Computed values

* sodium manganese chromium fluoride Na₂MnCrF₇ [P3₁21, trigonal]: r2SCAN+U convex hull distance ΔE_hull 19 meV per atom, mass density 3.32 g/cm^3
* Hf-Pt-Sn compound Hf₆PtSn₂ [P6̄2m, hexagonal]: r2SCAN meta-GGA (remark: metallic, and in good metals electrons carry most of the heat) bulk modulus divided by modulus of rigidity 2.08, longitudinal elastic wave velocity (vl) 4.09 km s⁻¹, shear sound velocity 2.21 km s⁻¹, Debye-averaged speed of sound 2.47 km s⁻¹, Debye temperature 265 K, minimal lattice thermal conductivity (k_min) 0.62 W/(m·K)
* Ag₃S₃SeTa [R3m, rhombohedral]: HSE06 hybrid DFT calculated VBM–CBM gap 2.64 eV
* AmCu₂O₇Sr₂Tl [Pmm2, orthorhombic]: r2SCAN+U EFG tensor eigenvalue Vzz for Cu -8.27 ×10²¹ V/m², ηQ(Cu) 0.03, Cu NQCC (absolute value) 44.0 MHz, highest nuclear quadrupole resonance frequency of copper 22.0 MHz